Formula  Space group  Case  Functional  Result
Au15AgMg4  P4/mmm, no. 123  -  r²SCAN  energy above the convex hull 14 meV/atom; E_coh 3.38 eV atom⁻¹; density of states at the Fermi level 0.27 per eV per atom; Sommerfeld parameter γ from the bare DOS at EF 12.8 mJ/(mol K²); D_calc 15.15 g cm⁻³; formation enthalpy with spin-orbit coupling -0.332 eV atom⁻¹
YRhCuGe2  I-4m2  -  r²SCAN  energy above the convex hull 63 meV/atom; E_coh 4.93 eV atom⁻¹; density of states at the Fermi level 0.66 per eV per atom; Sommerfeld parameter γ from the bare DOS at EF 7.75 mJ/(mol K²); D_calc 7.75 g cm⁻³
CeBa6O8  Fm-3m, no. 225  -  a learned potential, quasi-harmonic to first order, at constant pressure, on a structure that the potential relaxed and DFT didn't  constant-pressure heat capacity at 300 K from a machine-learning potential 344 J/(mol K)
NiMgSi  P4/nmm, no. 129  -  r²SCAN  energy above the convex hull 45 meV/atom; E_coh 4.06 eV atom⁻¹; density of states at the Fermi level 0.49 per eV per atom; Sommerfeld parameter γ from the bare DOS at EF 3.48 mJ/(mol K²); D_calc 4.13 g cm⁻³
BiLa4NSe2  Cmcm, no. 63  -  r²SCAN+rVV10  energy above the convex hull 82 meV/atom; E_coh 5.52 eV atom⁻¹; density of states at the Fermi level 0.56 per eV per atom; Sommerfeld parameter γ from the bare DOS at EF 10.48 mJ/(mol K²); D_calc 6.70 g cm⁻³; formation enthalpy with spin-orbit coupling -1.811 eV atom⁻¹
Mg4B6O12S  I-43m, no. 217  -  r²SCAN  phonon contribution to the entropy (T = 50 K) 7 J/(mol K); phonon contribution to the entropy (T = 100 K) 41 J/(mol K); phonon contribution to the entropy (T = 200 K) 145 J/(mol K); phonon contribution to the entropy (T = 298 K) 251 J/(mol K); phonon contribution to the entropy (T = 600 K) 531 J/(mol K); phonon contribution to the entropy (T = 1000 K) 789 J/(mol K)
Al2Fe3Ti  P4/mmm, no. 123  (001)-plane biaxial strain: -1.2%  PBEsol+DMFT  Sommerfeld constant 29.232 mJ/(mol K²)
ZnCuRu2Y4  R-3m, no. 166  -  r²SCAN  energy above the convex hull 21 meV/atom; E_coh 4.64 eV atom⁻¹; density of states at the Fermi level 0.64 per eV per atom; Sommerfeld parameter γ from the bare DOS at EF 12.00 mJ/(mol K²); D_calc 6.97 g cm⁻³
FeMnTaGe  F-43m, no. 216  -  r²SCAN  constant-volume heat capacity at 50 K 13.6 J/(mol K); constant-volume heat capacity at 100 K 47.6 J/(mol K); constant-volume heat capacity at 200 K 80.4 J/(mol K); constant-volume heat capacity at 298 K 90.4 J/(mol K); constant-volume heat capacity at 600 K 97.2 J/(mol K); constant-volume heat capacity at 1000 K 98.8 J/(mol K)
CoMgGe  P4/nmm  -  PBEsol+DMFT  Sommerfeld constant 5.070 mJ/(mol K²)
PtRu2Ta3  Cmmm, no. 65  -  r²SCAN  energy above the convex hull 97 meV/atom; E_coh 7.44 eV atom⁻¹; density of states at the Fermi level 0.79 per eV per atom; Sommerfeld parameter γ from the bare DOS at EF 11.16 mJ/(mol K²); D_calc 16.33 g cm⁻³; formation enthalpy with spin-orbit coupling -0.422 eV atom⁻¹
Pt2AsO6  P42/mnm  -  r²SCAN  energy above the convex hull 76 meV/atom; E_coh 4.24 eV atom⁻¹; density of states at the Fermi level 0.16 per eV per atom; Sommerfeld parameter γ from the bare DOS at EF 3.33 mJ/(mol K²); D_calc 9.65 g cm⁻³; formation enthalpy with spin-orbit coupling -0.782 eV atom⁻¹